{"formula": "Pmn21 Cu2CdGeS4(010) on R-3m Sb2Te3(0001)", "xc": "r²SCAN+rVV10", "work of separation [J/m^2]": 0.275, "closest atomic contact across the interface [Å]": 3.49, "dipole potential step across the interface [eV]": 0.0485}
{"formula": "Pm-3m VIr3(110) on F-43m AlP(110)", "xc": "r²SCAN+rVV10", "remark": "this method failed a lab check: work of separation", "work of separation [J/m^2]": 3.82}
{"formula": "Cmcm BaPd(010) on Fd-3m HfW2(110)", "xc": "r²SCAN+rVV10", "work of separation [J/m^2]": 2.10, "closest atomic contact across the interface [Å]": 2.67, "ΔΦ (BaPd relative to HfW₂) [eV]": -2.10}
{"formula": "Fddd BaAu2P4(111) on I-42d AgInS2(103)", "xc": "r²SCAN+rVV10", "work of separation [J/m^2]": 1.24, "closest atomic contact across the interface [Å]": 2.15, "dipole potential step across the interface [eV]": -1.89}
{"formula": "Nb₂O₅ (001) (C2/c)/K₂Se₃ (110) (Cmc2₁) junction", "xc": "r²SCAN+rVV10", "work of separation [J/m^2]": 0.53, "closest atomic contact across the interface [Å]": 2.53, "dipole potential step across the interface [eV]": 1.02}
{"formula": "MoS₂ (0001) (R3m)/CdP₂ (100) (Pna2₁) junction", "xc": "r²SCAN+rVV10", "work of separation [J/m^2]": 0.375, "closest atomic contact across the interface [Å]": 2.88, "dipole potential step across the interface [eV]": 0.0747}
{"formula": "P63mc AlN(11-20) on Pna21 ZnGeN2(010)", "xc": "r²SCAN+rVV10", "work of separation [J/m^2]": 4.50, "closest atomic contact across the interface [Å]": 1.86, "dipole potential step across the interface [eV]": -0.793}
{"formula": "C2/m Al2O3(100) on C2/c CaAl4O7(100)", "xc": "r²SCAN+rVV10", "work of separation [J/m^2]": 0.826, "closest atomic contact across the interface [Å]": 1.89, "dipole potential step across the interface [eV]": 0.970}
{"formula": "Mo₂C (010) (Pbcn)/Sr₃SiO₅ (110) (P4/ncc) junction", "xc": "r²SCAN+rVV10", "remark": "this method failed a lab check: work of separation", "work of separation [J/m^2]": 1.68}
{"formula": "Dy (0001) (P6₃/mmc)/PdHg (101) (P4/mmm) junction", "xc": "r²SCAN+rVV10", "work of separation [J/m^2]": 2.95, "closest atomic contact across the interface [Å]": 2.67, "ΔΦ (Dy relative to PdHg) [eV]": -1.29}
{"formula": "MoSe₂ (0001) (P6₃/mmc)/Cu₂O (111) (Pn3̄m) junction", "xc": "r²SCAN+rVV10", "work of separation [J/m^2]": 0.651, "closest atomic contact across the interface [Å]": 2.42, "dipole potential step across the interface [eV]": -0.240}
{"formula": "HfGeTe in bilayer form", "xc": "r²SCAN+rVV10", "remark": "this method failed a lab check: work of separation", "work of separation [J/m^2]": 0.429}
{"formula": "InGaSb₂ (100) (P4̄m2) [zincblende (110)]/Sb₂Te₃ (0001) (R3̄m) junction", "xc": "r²SCAN+rVV10", "work of separation [J/m^2]": 0.237, "closest atomic contact across the interface [Å]": 3.35}
{"formula": "LaAlO₃ (110) (Pm3̄m)/ZrO₂ (110) (Fm3̄m) junction, lattice match 2", "xc": "r²SCAN+rVV10", "work of separation [J/m^2]": 2.23, "closest atomic contact across the interface [Å]": 1.86, "dipole potential step across the interface [eV]": 1.74}
{"formula": "LaRu₂ (111) (Fd3̄m)/Al (111) (Fm3̄m) junction", "xc": "r²SCAN+rVV10", "work of separation [J/m^2]": 3.25, "closest atomic contact across the interface [Å]": 2.46, "ΔΦ (LaRu₂ relative to Al) [eV]": -1.23}
{"formula": "I4/mmm Y2BiO2(101) on Cmcm ZrSi2(001)", "xc": "r²SCAN+rVV10", "work of separation [J/m^2]": 1.25, "closest atomic contact across the interface [Å]": 1.80, "ΔΦ (Y₂BiO₂ relative to ZrSi₂) [eV]": -2.41}
{"formula": "PbZrO₃ (001) (Pbam)/CuAlTe₂ (001) (I4̄2d) junction", "xc": "r²SCAN+rVV10", "work of separation [J/m^2]": 0.36, "closest atomic contact across the interface [Å]": 2.76, "dipole potential step across the interface [eV]": -0.34}
{"formula": "ZrN (100) (Fm3̄m)/TbAs (100) (Fm3̄m) junction", "xc": "r²SCAN+rVV10", "work of separation [J/m^2]": 1.17, "closest atomic contact across the interface [Å]": 2.83, "ΔΦ (ZrN relative to TbAs) [eV]": -1.80}
{"formula": "Ni (100) (Fm3̄m)/ZnP₂ (001) (P4₃2₁2) junction", "xc": "r²SCAN+rVV10", "remark": "this method failed a lab check: work of separation", "work of separation [J/m^2]": 2.73}
{"formula": "AlGa₃N₄ (010) (Cm) [wurtzite (11-20)]/InN (101̄0) (P6₃mc) junction", "xc": "r²SCAN+rVV10", "work of separation [J/m^2]": 1.92, "closest atomic contact across the interface [Å]": 1.54, "dipole potential step across the interface [eV]": -0.01}
{"formula": "PtCoO₂ (0001) (R3̄m)/GaP (111)B (F4̄3m) junction", "xc": "r²SCAN+rVV10", "remark": "this method failed a lab check: work of separation", "work of separation [J/m^2]": 4.27}
{"formula": "Ni₃Sn₄ (201̄) (C2/m)/CaGeN₂ (110) (I4̄2d) junction", "xc": "r²SCAN+rVV10", "remark": "this method failed a lab check: work of separation", "work of separation [J/m^2]": 1.48}
{"formula": "IrO₂ (110) (P4₂/mnm)/Cu (111) (Fm3̄m) junction, lattice match 3", "xc": "r²SCAN+rVV10", "work of separation [J/m^2]": 2.33, "closest atomic contact across the interface [Å]": 1.87, "ΔΦ (IrO₂ relative to Cu) [eV]": 1.14}
{"formula": "Cu (111) (Fm3̄m)/TaTe₄ (100) (P4/mcc) junction", "xc": "r²SCAN+rVV10", "work of separation [J/m^2]": 1.21, "closest atomic contact across the interface [Å]": 2.51, "ΔΦ (Cu relative to TaTe₄) [eV]": 0.11}
{"formula": "NbO (100) (Pm3̄m)/SiC (110) (F4̄3m) junction", "xc": "r²SCAN+rVV10", "remark": "this method failed a lab check: work of separation", "work of separation [J/m^2]": 4.19}
{"formula": "InGaP₂ (112) (P4̄m2) [zincblende (110)]/MgS (100) (Fm3̄m) junction, lattice match 2", "xc": "r²SCAN+rVV10", "work of separation [J/m^2]": 0.301, "closest atomic contact across the interface [Å]": 2.54, "dipole potential step across the interface [eV]": 0.567}
{"formula": "Tm₂O₂S (0001) (P3̄m1)/SnO₂ (100) (P4₂/mnm) junction", "xc": "r²SCAN+rVV10", "work of separation [J/m^2]": 1.77, "closest atomic contact across the interface [Å]": 2.05, "dipole potential step across the interface [eV]": -2.14}
{"formula": "Fm-3m Au(111) on P63/mmc Nb2GaC(0001)", "xc": "r²SCAN+rVV10", "work of separation [J/m^2]": 4.17, "closest atomic contact across the interface [Å]": 2.68, "ΔΦ (Au relative to Nb₂GaC) [eV]": 0.382}
{"formula": "Hf₃Ge (110) (P4₂/n)/SiGe (110) (F4̄3m) junction", "xc": "r²SCAN+rVV10", "remark": "this method failed a lab check: work of separation", "work of separation [J/m^2]": 3.60}
{"formula": "CuAl₂ (101) (I4/mcm)/CuSbS₂ (001) (Pnma) junction", "xc": "r²SCAN+rVV10", "remark": "this method failed a lab check: work of separation", "work of separation [J/m^2]": 1.23}
{"formula": "F-43m AlP(111)A on P-3m1 HfSe2(0001)", "xc": "r²SCAN+rVV10", "work of separation [J/m^2]": 0.60, "closest atomic contact across the interface [Å]": 2.61, "dipole potential step across the interface [eV]": -0.46}
{"formula": "CaF₂ (110) (Fm3̄m)/LaTaO₄ (100) (P2₁/c) junction", "xc": "r²SCAN+rVV10", "work of separation [J/m^2]": 1.73, "closest atomic contact across the interface [Å]": 2.29, "dipole potential step across the interface [eV]": -0.75}